| formula | symmetry | theory | result |
|---|---|---|---|
| rock-salt calcium selenide | Fm-3m | HSE06 | cell volume 210.0 Å³; number of formula units Z 4 |
| CGe7Si8 | C2 | GFN1-xTB (tight binding) | cell volume 675.7 Å³; number of atoms in the cell 32; volume per atom 21.12 Å³ |